BiScO4 (bismuth scandium oxide) (Cmmm) / r²SCAN / heat capacity C_v at 50 K 16.2 J/(mol K) / heat capacity C_v at 100 K 46.2 J/(mol K) / heat capacity C_v at 200 K 92.4 J/(mol K) / heat capacity C_v at 298 K 116.4 J/(mol K) / heat capacity C_v at 600 K 139.8 J/(mol K) / heat capacity C_v at 1000 K 145.8 J/(mol K)
Fe2CaSi4O12 (C2) / r²SCAN+U / heat capacity C_v at 50 K 28 J/(mol K) / heat capacity C_v at 100 K 104 J/(mol K) / heat capacity C_v at 200 K 232 J/(mol K) / heat capacity C_v at 298 K 310 J/(mol K) / heat capacity C_v at 600 K 412 J/(mol K) / heat capacity C_v at 1000 K 448 J/(mol K)
Y2GeO5 (P21/c) / r²SCAN / heat capacity C_v at 50 K 20.8 J/(mol K) / heat capacity C_v at 100 K 64.0 J/(mol K) / heat capacity C_v at 200 K 122.4 J/(mol K) / heat capacity C_v at 298 K 152.8 J/(mol K) / heat capacity C_v at 600 K 184.8 J/(mol K) / heat capacity C_v at 1000 K 193.6 J/(mol K)
Sr2Ru7O18 (strontium ruthenium oxide) (P-1) / r²SCAN / heat capacity C_v at 50 K 70 J/(mol K) / heat capacity C_v at 100 K 189 J/(mol K) / heat capacity C_v at 200 K 394 J/(mol K) / heat capacity C_v at 298 K 508 J/(mol K) / heat capacity C_v at 600 K 624 J/(mol K) / heat capacity C_v at 1000 K 653 J/(mol K)
rocksalt GaTe (Fm-3m) / r²SCAN / heat capacity C_v at 50 K 29.0 J/(mol K) / heat capacity C_v at 100 K 43.0 J/(mol K) / heat capacity C_v at 200 K 48.0 J/(mol K) / heat capacity C_v at 298 K 49.0 J/(mol K) / heat capacity C_v at 600 K 49.6 J/(mol K) / heat capacity C_v at 1000 K 49.8 J/(mol K) [measured: GaTe (C2/m): heat capacity 49.4 J/(mol K) (298 K)]
PdMn3N antiperovskite / r²SCAN / heat capacity C_v at 50 K 25.5 J/(mol K) / heat capacity C_v at 100 K 63.0 J/(mol K) / heat capacity C_v at 200 K 95.5 J/(mol K) / heat capacity C_v at 298 K 108.5 J/(mol K) / heat capacity C_v at 600 K 120.0 J/(mol K) / heat capacity C_v at 1000 K 123.0 J/(mol K)
chalcopyrite CdSiAs2 (I-42d) / r²SCAN / heat capacity C_v at 50 K 30.4 J/(mol K) / heat capacity C_v at 100 K 57.2 J/(mol K) / heat capacity C_v at 200 K 82.0 J/(mol K) / heat capacity C_v at 298 K 90.8 J/(mol K) / heat capacity C_v at 600 K 97.2 J/(mol K) / heat capacity C_v at 1000 K 98.8 J/(mol K)
TaNiB2 (tantalum nickel boride) (Pnma) / r²SCAN / heat capacity C_v at 50 K 9.2 J/(mol K) / heat capacity C_v at 100 K 28.8 J/(mol K) / heat capacity C_v at 200 K 55.2 J/(mol K) / heat capacity C_v at 298 K 72.0 J/(mol K) / heat capacity C_v at 600 K 90.8 J/(mol K) / heat capacity C_v at 1000 K 96.4 J/(mol K)
Sr6AlIr2O12 (C2/m) / r²SCAN / heat capacity C_v at 50 K 80 J/(mol K) / heat capacity C_v at 100 K 210 J/(mol K) / heat capacity C_v at 200 K 361 J/(mol K) / heat capacity C_v at 298 K 430 J/(mol K) / heat capacity C_v at 600 K 496 J/(mol K) / heat capacity C_v at 1000 K 512 J/(mol K)
P (P-3m1) / r²SCAN+rVV10 / heat capacity C_v at 50 K 4.0 J/(mol K) / heat capacity C_v at 100 K 9.6 J/(mol K) / heat capacity C_v at 200 K 17.3 J/(mol K) / heat capacity C_v at 298 K 20.8 J/(mol K) / heat capacity C_v at 600 K 23.8 J/(mol K) / heat capacity C_v at 1000 K 24.5 J/(mol K) [measured: P (white, I-43m): heat capacity 23 J/(mol K) (293 K)]
Ba2GeS3F2 (Pnma) / r²SCAN / heat capacity C_v at 50 K 54.4 J/(mol K) / heat capacity C_v at 100 K 115.2 J/(mol K) / heat capacity C_v at 200 K 167.2 J/(mol K) / heat capacity C_v at 298 K 183.2 J/(mol K) / heat capacity C_v at 600 K 195.2 J/(mol K) / heat capacity C_v at 1000 K 197.6 J/(mol K)
V3B2 (vanadium boride) (P4/mbm) / r²SCAN / heat capacity C_v at 50 K 2.5 J/(mol K) / heat capacity C_v at 100 K 22.0 J/(mol K) / heat capacity C_v at 200 K 64.5 J/(mol K) / heat capacity C_v at 298 K 88.5 J/(mol K) / heat capacity C_v at 600 K 113.5 J/(mol K) / heat capacity C_v at 1000 K 120.5 J/(mol K)